First-principles data

Q: What does r2SCAN+rVV10 give for amorphous Si78B22 oxide (remark: a learned potential made the glass)?
A: The phonon heat capacity C_v(100 K) in the harmonic approximation is 0.274 J/g·K, the phonon heat capacity C_v(150 K) in the harmonic approximation is 0.424 J/g·K, the phonon heat capacity C_v(200 K) in the harmonic approximation is 0.552 J/g·K, the phonon heat capacity C_v(250 K) in the harmonic approximation is 0.662 J/g·K, the phonon heat capacity C_v(300 K) in the harmonic approximation is 0.756 J/g·K and the phonon heat capacity C_v(400 K) in the harmonic approximation is 0.905 J/g·K.

Task: estimate the r2SCAN+rVV10 result for amorphous 40.8Ta2O5·42.3GeO2·16.9ZrO2 (remark: a learned potential made the glass).
Answer: phonon heat capacity C_v(100 K) in the harmonic approximation 0.149 J/g·K, phonon heat capacity C_v(150 K) in the harmonic approximation 0.217 J/g·K, phonon heat capacity C_v(200 K) in the harmonic approximation 0.270 J/g·K, phonon heat capacity C_v(250 K) in the harmonic approximation 0.311 J/g·K, phonon heat capacity C_v(300 K) in the harmonic approximation 0.342 J/g·K and phonon heat capacity C_v(400 K) in the harmonic approximation 0.385 J/g·K